According to PBEsol, Si: silicon with 1 P added and 3 Si removed, in charge state −1, structure f789f9 has an energy difference ΔE with respect to the starting configuration of -0.38 eV.
At the DFT-r2SCAN level, HfO2: polar orthorhombic HfO2 with 1 F, 1 Si and 1 H added, and 1 Hf removed, in charge state +2, structure 1f2b7e shows an energy difference ΔE with respect to the starting configuration of -0.96 eV.